DFT results

| formula | space group | functional | remark | result |
|---|---|---|---|---|
| Al2O2BrCl | Pm | r2SCAN+rVV10 | - | cell volume V 99.84 Å³; number of atoms in the cell 6 |
| Ru6Nb2B | Fm-3m | DFT-r2SCAN | - | unit cell volume (Z = 4) 493.2 Å³; volume per atom 13.70 Å³ |
| Pb2CaSnTe4 | P2/m | DFT-r2SCAN | - | unit cell volume (Z = 1) 270.5 Å³; volume per atom 33.82 Å³ |
| Sn4Ru6YLa | P6/mmm | DFT-PBEsol | - | conventional cell volume (Z = 1) 231.7 Å³ |
| Sc2CaSrSb2O2 | Pmm2 | WC | - | cell volume V (8 atoms) 191.9 Å³ |
| Ga2Ta3 | P4/mbm | PET-OMat-S (machine-learned potential) | - | unit cell volume (10 atoms) 167.5 Å³ |
| high-temperature clinoenstatite (MgSiO3) | C2/c | MACE-MPA-0 (machine-learned potential) | - | unit cell volume 421.0 Å³; number of atoms in the cell 40 |
| LiY2O3H | Immm | DFT-PBEsol | - | cell volume V (14 atoms) 141.8 Å³ |
| GaIn3Zn2Mg12 | P-6 | DFT (LDA) | - | unit cell volume (18 atoms) 359.6 Å³ |
| ZnAuNi2 | P4/mmm | HISS | doubtful: the cell isn't fully relaxed | volume of the conventional unit cell 55.83 Å³; number of formula units Z 1 |
| CsHI2 | C2/c | r2SCAN+rVV10 | - | unit-cell volume 719.6 Å³; number of formula units Z 4; volume per atom 44.98 Å³ |
| AgCuK4Cs6Sb4 | P2/m | DFT-HSE06 | - | unit-cell volume 668.1 Å³; number of atoms in the cell 16; volume per atom 41.76 Å³ |